Crystal; Symmetry; Functional; Result
tetragonal HgCdGeSe4; No. 82; r²SCAN+SOC; "valence-band split-off energy 0.32 eV; VB spin splitting 0.00 meV; valence-band spin-splitting coefficient α 0.06 eV Å; spin-splitting energy ΔE (CB) 0.00 meV; spin-splitting coefficient α for conduction electrons 0.09 eV Å"
orthorhombic Ba2CdAs2; No. 36; r²SCAN+SOC; "valence-band split-off energy 0.19 eV; VB spin splitting 0.00 meV; valence-band spin-splitting coefficient α 0.09 eV Å; spin-splitting energy ΔE (CB) 0.00 meV; spin-splitting coefficient α for conduction electrons 0.08 eV Å"
cubic Sr2ScAsO6; No. 225; r²SCAN+SOC; "valence-band split-off energy 0.019 eV; VB spin splitting 0.00 meV; valence-band spin-splitting coefficient α 0.00 eV Å; spin-splitting energy ΔE (CB) 0.00 meV; spin-splitting coefficient α for conduction electrons 0.00 eV Å"
monoclinic SrY2Te4; No. 10; r²SCAN+SOC; "valence-band split-off energy 0.86 eV; VB spin splitting 0.00 meV; valence-band spin-splitting coefficient α 0.00 eV Å; spin-splitting energy ΔE (CB) 0.00 meV; spin-splitting coefficient α for conduction electrons 0.00 eV Å"
cubic Zn4B6O12Te; No. 217; r²SCAN+SOC; "valence-band split-off energy 0.36 eV; VB spin splitting 0.00 meV; spin-splitting energy ΔE (CB) 0.00 meV"
tetragonal LiAg2SbSe4; No. 82; r²SCAN+SOC; "valence-band split-off energy 0.21 eV; VB spin splitting 7 meV; valence-band spin-splitting coefficient α 0.24 eV Å; spin-splitting energy ΔE (CB) 0.00 meV"